crystal	symmetry	theory	remark	result
Ti2Ta3Pt3	No. 193	r²SCAN	the magnetic order is undecided	total spin moment 1.61 μB per formula unit
Sb2VFeO6	No. 146	PBEsol	not the ground state; doubtful	total magnetic moment per formula unit 5.41 μB
CdPbSbAs	Cc	r²SCAN+rVV10	-	magnetic moment 0.00 μB/formula unit
Zr3Ga5	No. 63	revTPSS	-	net moment per formula unit 0.00 μB
GdAlNb2O6	No. 46	r²SCAN	-	net moment per formula unit 0.00 μB
FeIn2S4	No. 82	vdW-DF2	another spin order may be lower	total magnetic moment per formula unit 4.00 μB
CsK6Lu7Hf5O24	No. 12	r²SCAN	-	net magnetic moment 0.00 μB per formula unit
Cr5Rh	P4/mmm	rMS-RPBEl	doubtful	total spin moment 3.00 μB per formula unit
Nb2Co7	C2/m	r²SCAN	doubtful; another spin order may be lower	magnetic moment 9.73 μB/formula unit
FePd7	No. 225	LDA	-	magnetic moment 4.89 μB/formula unit
Sc3RhB2	No. 47	r²SCAN	the magnetic order is undecided	net moment 0.34 μB/formula unit
Fe2GeO4F	No. 15	r²SCAN+U	-	total magnetic moment 0.00 μB/formula unit